SrSn₂ [C2/m] / PBEsol / unit cell volume: 191.9 Å³ / number of atoms in the cell: 6
CaP₃ [C2/m] / HSE06 / unit cell volume: 326.5 Å³ / number of formula units Z: 4 / volume per atom: 20.41 Å³
Y2S3 [Fddd] / PBEsol / unit cell volume (Z = 16): 2003 Å³
PdCuAl₂ [Fm3̄m] / r2SCANh / unit cell volume: 217.0 Å³ / number of formula units Z: 4 / volume per atom: 13.56 Å³
scheelite-type PbWO₄ [I4₁/a] / r2SCAN+rVV10 / unit cell volume (Z = 4): 354.7 Å³
ReO3-type TiF₃ / MS1 / unit cell volume: 61.27 Å³ / number of atoms in the cell: 4
YCo₃B₂ [P6/mmm] / rev-vdW-DF2 / unit cell volume: 64.50 Å³ / number of atoms in the cell: 6
Ga3AlAs3Bi [Amm2] / r2SCAN+D4 / unit cell volume (16 atoms): 394.6 Å³ / volume per atom: 24.66 Å³